First-principles data

CuBe2GaTe4 [I-42m] by r2SCAN (remark: signs depend on the cell's orientation) => d14 (SHG) 37.6 pm/V
BaSi6ON8 [Imm2] by r2SCAN (remark: signs depend on the cell's orientation) => d33 (SHG) 1.43 pm/V, d32 (SHG) -1.03 pm/V, d31 (SHG) -0.40 pm/V
chalcopyrite As₂BeGe by r2SCAN (remark: signs depend on the cell's orientation) => d14 (SHG) 54.1 pm/V
GaS [No. 187] by r2SCAN (remark: signs depend on the cell's orientation) => d22 (SHG) -19.5 pm/V
ordered Cd₀.₅Zn₀.₅Se [No. 156] by r2SCAN (remark: signs depend on the cell's orientation) => d33 (SHG) 37.0 pm/V, d31 (SHG) -7.96 pm/V, d22 (SHG) -1.18 pm/V
Hf₃O₈Sn [No. 3] by r2SCAN (remark: signs depend on the cell's orientation) => d22 (SHG) -0.30 pm/V, d23 (SHG) 0.29 pm/V, d14 (SHG) 0.29 pm/V, d16 (SHG) -0.12 pm/V
InPS₂Se₂ [No. 5] by r2SCAN (remark: signs depend on the cell's orientation) => d16 (SHG) 32.7 pm/V, d14 (SHG) -31.0 pm/V, d23 (SHG) -28.3 pm/V, d22 (SHG) 5.46 pm/V
Ag₃F₇Sn [No. 8] by r2SCAN (remark: signs depend on the cell's orientation) => d11 (SHG) -4.85 pm/V, d31 (SHG) 3.34 pm/V, d33 (SHG) -1.87 pm/V, d13 (SHG) 1.25 pm/V, d12 (SHG) -1.23 pm/V, d32 (SHG) 1.19 pm/V
Ca₃In₂O₆ [No. 26] by r2SCAN (remark: signs depend on the cell's orientation) => d33 (SHG) 0.78 pm/V, d31 (SHG) -0.09 pm/V, d32 (SHG) -0.09 pm/V